Calculated properties

PBE with spin-orbit coupling gives monoclinic C₄N₄Te₄ [#12] a spin splitting at the valence edge in PBE of 0.000 meV, a Rashba coefficient of the valence edge in PBE of 0.00 eV Å, a spin splitting at the conduction edge in PBE of 0.000 meV, a Rashba coefficient of the conduction edge in PBE of 0.00 eV Å and a valley splitting of the valence edge in PBE of 0.000 meV.